r2SCAN meta-GGA gives a N_O-Si_Hf pair in monoclinic hafnia [P2_1/c] a metastable charge-state transition level (+2/+1) referenced to the VBM of 1.37 eV, a metastable charge-state transition level (+1/0) referenced to the VBM of 1.48 eV and a metastable acceptor ionization energy (0/-1) of 1.27 eV.
r2SCAN meta-GGA gives a Se_P-V_P pair in indium(III) phosphide a metastable charge-state transition level (+2/+1) referenced to the VBM of 0.63 eV.